DFT results

* Li$_3$MnPu$_2$Se$_6$ [#12]: r²SCAN Mn magnetic moment 4.41 μB, Pu magnetic moment 4.57 μB
* CuWO4 [P-1], (110) surface, ending in O over WO, from the bulk band edges: r²SCAN surface ionization potential 7.8 eV
* MgYAl$_4$ [#71], (1 0 0) facet, 4.5 Å thick layer: r2SCAN+rVV10 surface energy σ 1.3 J m-2
* Ag$_2$Au$_6$Zn$_3$ [#12]: r²SCAN ε$_2$ at 3 eV excluding the intraband (Drude) term 6.5, ε$_2$ at 5 eV excluding the intraband (Drude) term 4.2
* Pt$_2$InSe$_3$ [#164]: r2SCAN+rVV10 bulk elastic modulus 64 GPa
* RbCdIrCl$_6$ [#149]: r2SCAN+rVV10 shifted to the HSE06 gap real part of the refractive index at 589 nm with the electric field perpendicular to c 1.84, RI at 589 nm (along c) 1.80
* FeSO$_3$ [#62]: r2SCAN+U Neel temperature 21 K, molecular-field ordering temperature 29 K, T$_{CW}$ -28 K, total magnon bandwidth W$_{mag}$ 3.8 meV, highest magnon speed 1.7 km/s, minimum spin-wave velocity 0.97 km/s
* Cs$_2$MgSe$_2$ [#72]: r2SCAN+rVV10 enthalpy of formation -1.5 eV atom⁻¹